formula  symmetry  theory  result
Ba2CuTe3  Cmcm  r²SCAN  unit-cell volume (Z = 8) 1796 Å³
YNiAl$_{5}$  No. 123  BLYP  volume of the conventional unit cell 127.1 Å³; number of formula units Z 1